| Compound | Symmetry | System | Theory | Result |
|---|---|---|---|---|
| monoclinic Hg₂Zn₂(SO₄)₃ | C2 | nonmagnetic calculation | r²SCAN+rVV10 | density 5.53 g/cm³; cohesive energy 3.94 eV/atom |
| CaIr2Al | R-3m | - | DFT (r2SCAN) | density 10.78 g/cm³; energy above competing phases 48 meV/atom; cohesive energy 5.70 eV/atom; states at Fermi level 0.62 per eV per atom |